Crystal & Space group & Case & Method & ΔE$_{mix}$ [meV per atom] & Ω (regular solution model) [eV per shared site] & ρ$_{calc}$ [g/cm^3] & Relative volume deviation from Vegard's law [%] \\
\hline
Hf$_{0.5}$Mn$_{0.5}$B$_2$ & P6/mmm, no. 191 & configurationally random alloy & r²SCAN & 96.2 & 1.155 & 8.34 & 3.8 \\
PbTe$_{0.114}$Se$_{0.886}$ & Fm-3m, no. 225 & configurationally random alloy & r²SCAN+rVV10 & 6.5 & 0.128 & 8.20 & 0.1 \\